compound, functional, remark, result
non-crystalline Sn7Sb55Se38 (at.%), r2SCAN+rVV10, a learned potential made the glass; this method failed its lab check; its conductivities tend to be low, Allen-Feldman thermal conductivity (600 K) 0.185 W/(m K)
"non-crystalline PbO–BaO–Bi2O3 (52.6 mol% PbO, 42.1 mol% BaO, 5.3 mol% Bi2O3)", r2SCAN+rVV10, a learned potential made the glass; this method failed its lab check; its conductivities tend to be low, Allen-Feldman thermal conductivity (100 K) 0.217 W/(m K); Allen-Feldman thermal conductivity (150 K) 0.265 W/(m K); Allen-Feldman thermal conductivity (200 K) 0.298 W/(m K); Allen-Feldman thermal conductivity (250 K) 0.320 W/(m K); Allen-Feldman thermal conductivity (400 K) 0.350 W/(m K); Allen-Feldman thermal conductivity (500 K) 0.359 W/(m K)
"non-crystalline SnO2–GeO2–In2O3–Ga2O3 (39 mol% SnO2, 35.2 mol% GeO2, 13.8 mol% In2O3, 11.9 mol% Ga2O3)", r2SCAN+rVV10, a learned potential made the glass; this method failed its lab check; its conductivities tend to be low, Allen-Feldman thermal conductivity (100 K) 0.408 W/(m K); Allen-Feldman thermal conductivity (150 K) 0.537 W/(m K); Allen-Feldman thermal conductivity (200 K) 0.624 W/(m K); Allen-Feldman thermal conductivity (250 K) 0.685 W/(m K); Allen-Feldman thermal conductivity (400 K) 0.781 W/(m K); Allen-Feldman thermal conductivity (500 K) 0.812 W/(m K)
"non-crystalline Bi2O3–TiO2 (33.3 mol% Bi2O3, 66.7 mol% TiO2)", r2SCAN+rVV10, a learned potential made the glass; this method failed its lab check; its conductivities tend to be low, Allen-Feldman thermal conductivity (100 K) 0.342 W/(m K); Allen-Feldman thermal conductivity (150 K) 0.483 W/(m K); Allen-Feldman thermal conductivity (200 K) 0.587 W/(m K); Allen-Feldman thermal conductivity (250 K) 0.662 W/(m K); Allen-Feldman thermal conductivity (400 K) 0.783 W/(m K); Allen-Feldman thermal conductivity (500 K) 0.820 W/(m K)
amorphous Sn62In21Ga17 oxide, r2SCAN+rVV10, a learned potential made the glass; this method failed its lab check; its conductivities tend to be low, Allen-Feldman thermal conductivity (100 K) 0.451 W/(m K); Allen-Feldman thermal conductivity (150 K) 0.604 W/(m K); Allen-Feldman thermal conductivity (200 K) 0.710 W/(m K); Allen-Feldman thermal conductivity (250 K) 0.785 W/(m K); Allen-Feldman thermal conductivity (400 K) 0.902 W/(m K); Allen-Feldman thermal conductivity (500 K) 0.937 W/(m K)
"non-crystalline Sc2O3–Al2O3–HfO2 (27.9 mol% Sc2O3, 27.1 mol% Al2O3, 45 mol% HfO2)", r2SCAN+rVV10, a learned potential made the glass; this method failed its lab check; its conductivities tend to be low, Allen-Feldman thermal conductivity (100 K) 0.429 W/(m K); Allen-Feldman thermal conductivity (150 K) 0.643 W/(m K); Allen-Feldman thermal conductivity (200 K) 0.807 W/(m K); Allen-Feldman thermal conductivity (250 K) 0.925 W/(m K); Allen-Feldman thermal conductivity (400 K) 1.12 W/(m K); Allen-Feldman thermal conductivity (500 K) 1.18 W/(m K)
"non-crystalline SnO2–MgO (76 mol% SnO2, 24 mol% MgO)", r2SCAN+rVV10, a learned potential made the glass; this method failed its lab check; its conductivities tend to be low, Allen-Feldman thermal conductivity (600 K) 0.964 W/(m K)
non-crystalline As26Se43S31 (at.%), r2SCAN+rVV10, a learned potential made the glass; this method failed its lab check; its conductivities tend to be low, Allen-Feldman thermal conductivity (600 K) 0.140 W/(m K)
"non-crystalline HfO2–Sc2O3–MgO (87.7 mol% HfO2, 7 mol% Sc2O3, 5.3 mol% MgO)", r2SCAN+rVV10, a learned potential made the glass; this method failed its lab check; its conductivities tend to be low, Allen-Feldman thermal conductivity (600 K) 1.01 W/(m K)
non-crystalline Ga14Ge27Si13Te46 (at.%), r2SCAN+rVV10, a learned potential made the glass; this method failed its lab check; its conductivities tend to be low, Allen-Feldman thermal conductivity (600 K) 0.158 W/(m K)
non-crystalline C7H34Si59 (mass density 2.000 g cm⁻³), r2SCAN+rVV10, a learned potential made the glass; the alloy has partly unmixed; this method failed its lab check; its conductivities tend to be low, Allen-Feldman thermal conductivity (100 K) 0.337 W/(m K); Allen-Feldman thermal conductivity (150 K) 0.429 W/(m K); Allen-Feldman thermal conductivity (200 K) 0.482 W/(m K); Allen-Feldman thermal conductivity (250 K) 0.513 W/(m K); Allen-Feldman thermal conductivity (400 K) 0.557 W/(m K); Allen-Feldman thermal conductivity (500 K) 0.568 W/(m K)
amorphous HfSiO4, r2SCAN+rVV10, a learned potential made the glass; this method failed its lab check; its conductivities tend to be low, Allen-Feldman thermal conductivity (600 K) 0.703 W/(m K)